[r2SCAN] Sc3ZnGa [Cmcm]: 3d-projected electron count per Sc site in the occupied bands = 1.9, occupied Sc 3d band center relative to the Fermi level = -1.43 eV, 3d-projected electron count per Zn site in the occupied bands = 9.9, occupied Zn 3d band center relative to the Fermi level = -7.37 eV, 4s-projected electron count per Ga site in the occupied bands = 1.3, occupied Ga 4s band center relative to the Fermi level = -6.58 eV
[r2SCAN] Sc2GeTe [R-3m]: 5s-projected electron count per Te site in the occupied bands = 1.7, occupied Te 5s band center relative to the Fermi level = -11.87 eV, 5p-projected electron count per Te site in the occupied bands = 4.7, occupied Te 5p band center relative to the Fermi level = -3.48 eV
[r2SCAN] Co3MnSe4 [P-43m], for T = 600 K: frequency at which the normalised accumulated lattice thermal conductivity for 100 nm crystallites reaches 50% = 49 1/cm, frequency at which the normalised accumulated lattice thermal conductivity for 100 nm crystallites reaches 90% = 124 1/cm
[r2SCAN] La2Cu2In [P4/mbm]: shear modulus = 21.7 GPa, modulus of elasticity in tension = 58.2 GPa, Poisson's ratio = 0.34, ρ_calc = 7.11 g cm⁻³, incompressibility K = 61.5 GPa, elastic anisotropy index Aᵁ = 0.79
[r2SCAN+rVV10] Fr2Pb2O3 [I2_13]: energy above the convex hull = 0.0 meV/atom, ρ_calc = 7.90 g cm⁻³, formation energy with SOC = -1.333 eV/atom
[r2SCAN+rVV10 shifted to the HSE06 gap] C2H2BF3IN [P2_1/c]: RI at 589 nm (along b) = 1.61, n (λ = 589 nm, E at 53° to a) = 1.64, refractive index n for 589 nm light polarised at 33° to the c axis = 1.84
[r2SCAN] monoclinic GdAl3(BO3)4 [C2]: bulk modulus B_0 = 202 GPa
[r2SCAN with hybrid band edges] amorphous Si2Tb2O7/GaN stack (remark: a learned potential made the glass; 4f levels left out): valence band discontinuity (barrier for holes from GaN into Si2Tb2O7) = 1.109 eV
[HSE06] B-Ta2O5, substitutional C impurity at the Ta site: (3+/2+) level relative to the valence band maximum = 1.16 eV, (3+/2+) level's depth below the conduction band minimum = 3.55 eV
[r2SCAN] TaVO5 [P4/n]: electric field gradient V_zz at Ta = -13.5 ×10²¹ V/m², quadrupole asymmetry parameter for tantalum = 0.00, Ta quadrupolar coupling magnitude = 1038 MHz, highest-frequency Ta NQR line = 223 MHz, electric field gradient V_zz at V = 2.78 ×10²¹ V/m², quadrupole asymmetry parameter for vanadium = 0.00
[r2SCAN+U] YVSbO6 [Cc]: electric field gradient V_zz at Sb = -6.86 ×10²¹ V/m², quadrupole asymmetry parameter for antimony = 0.68, Sb quadrupolar coupling magnitude = 90.0 MHz, highest-frequency Sb NQR line = 25.1 MHz
[r2SCAN+rVV10] CaMg2BiAs [P3m1]: energy above the convex hull = 38 meV/atom, atomisation energy per atom = 3.17 eV/atom, ρ_calc = 4.71 g cm⁻³, formation energy with SOC = -0.866 eV/atom
[r2SCAN] BaCd2 [Fd-3m]: ρ_calc = 6.576 g cm⁻³, ⟨d_NN⟩ = 3.369 Å, a-axis length = 9.011 Å, average distance from the Cd site to its 6 nearest neighbors = 3.186 Å
[r2SCAN] HgTi3N2 [P6_3/mmc]: ρ_calc = 8.17 g cm⁻³, energy above the lowest-energy combination of other phases = 17 meV/atom, atomisation energy per atom = 5.41 eV/atom, DOS(E_F) = 0.26 per eV per atom
[BEEF-vdW] Cu3Te2 [Cmcm]: ΔH_f = 0.05 eV/atom
[AM05] BeCu2SiSe2S2 [Amm2], periodic 3/3 multilayer (remark: doubtful: it includes the strain energy of another functional's geometry): ΔH_f = -0.41 eV/atom
[optB88-vdW] Sn4S6TeSe [P1] (remark: doubtful: it includes the strain energy of another functional's geometry): ΔH_f = -0.43 eV/atom
[r2SCAN] SrY5Zn6 [Cmmm]: L* = 76, a* = 1, b* value = 0.00, C* = 1
[r2SCAN] LaPt2B2C [I4/mmm]: La 5d partial density of states at the Fermi level per eV per La atom = 0.54, La 4f partial density of states at the Fermi level per eV per La atom = 0.087, Pt 5d partial density of states at the Fermi level per eV per Pt atom = 0.26, B 2p partial density of states at the Fermi level per eV per B atom = 0.20, C 2p partial density of states at the Fermi level per eV per C atom = 0.13
[HSE06] (110) MgZrPdCu surface [F-43m], 6.8 Å thick: electron work function = 3.69 eV
[r2SCAN+U] Ca2MnTaO6 [P21/m]: ΔH_f = -3.08 eV/atom
[r2SCAN+rVV10] Ti(0001) on MgO(001) (rock salt structure) (remark: this method failed a lab check: a work of adhesion's change between two substrates): reversible work per unit area to separate the interface into two free surfaces = 1.31 J/m², W_adh (upper limit 2 × metal surface energy) = 1.31 J/m², contact angle = 117 deg
[r2SCAN+U] Cs4RbNp3O12 [I4/mmm]: electric field gradient V_zz at Cs = 10.2 ×10²¹ V/m², quadrupole asymmetry parameter for cesium = 0.09, Cs quadrupolar coupling magnitude = 0.848 MHz, highest-frequency Cs NQR line = 0.182 MHz, electric field gradient V_zz at Rb = -0.30 ×10²¹ V/m², quadrupole asymmetry parameter for rubidium = 0.00
[HSEsol] B2CS [I-42d]: theoretical bandgap = 2.13 eV